- FeTiO3 (ilmenite, R-3, hexagonal axes, 30 atoms per cell, 298 K, X-ray diffraction): unit cell volume (measured) 315.7 Å³